Simulation summary

crystal  space group  system  functional  Debye temperature derived from elastic moduli [K]
orthorhombic ordered InP0.2As0.2Sb0.6  No. 44  -  PET-OMAD-S (machine-learned potential)  204.4
tetragonal CaBa2SbBr2Cl  No. 123  -  DFT-HSE06  196.8
orthorhombic Fe2Mn  No. 63  -  DFT-PBEsol  707.0
rhombohedral Li4NaNBr2  No. 166  -  DFT-HSE06  352.9
rhombohedral ordered Al0.2Ga0.8As  No. 160  -  PET-OMat-S (machine-learned potential)  328.6
LiCuGeSe3  P1  1 + 1 superlattice  PET-OMAD-S (machine-learned potential)  231.2
rhombohedral ordered Mg0.25Zn0.75Se0.25Te0.75  No. 160  lattice fixed to that of MgCd3SeTe3  DFT-PBEsol  212.4
orthorhombic Pt5Pd3  No. 38  -  PET-OMAD-S (machine-learned potential)  224.6
orthorhombic CuAg3  No. 59  -  DFT-PBEsol  243.9
Sr2Ga2Bi  Cmmm  -  DFT-PBEsol  195.7
monoclinic ordered In0.2Ga0.4Al0.4Sb  No. 8  -  PET-OMat-S (machine-learned potential)  237.2
HfNb2MoC4  P2/m  -  DFT-PBEsol  697.2